Calculations on electrons in trigonal SrTiTeO₆ (P312) with r2SCAN with spin–orbit coupling yield a Seebeck coefficient at 600 K (doping 1e+18 per cm³) of -609 μV/K, a Seebeck coefficient at 600 K (doping 1e+19 per cm³) of -412 μV/K, a Seebeck coefficient at 600 K (doping 1e+20 per cm³) of -223 μV/K and a Seebeck coefficient at 600 K (doping 1e+21 per cm³) of -73 μV/K.
With HSE06 with spin–orbit coupling, we obtain for electrons in KTlCl4 (I41/a) a Seebeck coefficient at 600 K (doping 1e+18 per cm³) of -534 μV/K, a Seebeck coefficient at 600 K (doping 1e+19 per cm³) of -338 μV/K, a Seebeck coefficient at 600 K (doping 1e+20 per cm³) of -159 μV/K and a Seebeck coefficient at 600 K (doping 1e+21 per cm³) of -58 μV/K.